First-principles data

La21Fe8Sn7C12 (Fm-3m) by r2SCAN -> occupation n_5s per Sn atom 1.4, DOS-weighted average of E − E_F over occupied Sn 5s states -6.63 eV, occupation n_5p per Sn atom 3.2, DOS-weighted average of E − E_F over occupied Sn 5p states -1.19 eV, occupation n_2p per C atom 3.3, DOS-weighted average of E − E_F over occupied C 2p states -2.94 eV
V2Re (I4/mmm, tetragonal) by r2SCAN -> Re ε_r at 633 nm wavelength 3.7, Im(ε) at 633 nm 27
RbGeVTe3 (P21/m) by r2SCAN+rVV10 -> abs(C_Q) for Ge 36.1 MHz, highest NQR transition frequency for Ge 6.01 MHz, V_zz at the V nucleus 2.99 ×10²¹ V/m², (V_xx − V_yy)/V_zz at the V site 0.54, abs(C_Q) for V 3.76 MHz, highest NQR transition frequency for V 0.781 MHz
AcH2I (P-3m1), O on H's site by the study of a defect in DD-RSH-CAM (with r2SCAN+rVV10's lattice and size correction) -> DD-RSH-CAM donor transition level below the conduction band minimum 2.08 eV, defect acceptor ionization energy E_A − E_V from DD-RSH-CAM 2.16 eV, deepest defect level from the nearest band edge (DD-RSH-CAM) 2.08 eV
SiP (P-3m1), neutral P vacancy, 36-atom cell by r2SCAN+rVV10 -> maximum local spin moment 0.088 μB
Rb3PbCr2Cl9 (C2, monoclinic) by r2SCAN+U+rVV10 -> distance to the convex hull 34 meV/atom, density 3.53 g/cm^3, spin-orbit-corrected formation energy per atom -1.702 eV per atom
film of LaCuO2(01-12) [R-3m] on AlAs(100) [F-43m], lattice match 2 by r2SCAN+rVV10 -> interfacial work of separation 0.958 J m⁻², shortest nearest-neighbour distance across the interface 1.78 angstrom, interface dipole -2.12 eV
Mg3In2Sn (Cmmm, orthorhombic) by r2SCAN -> width of the hyperbolic region 0.00 eV, mean imaginary dielectric constant ε₂ due to interband transitions at wavelengths of 800 to 2500 nm 52